Calculated properties

[r2SCAN+rVV10] amorphous Si86Sr8Al6 oxide (remark: a learned potential made the glass; the cells have voids): phonon heat capacity Cv(500 K) in the harmonic approximation = 0.903 J/g·K, phonon heat capacity Cv(600 K) in the harmonic approximation = 0.961 J/g·K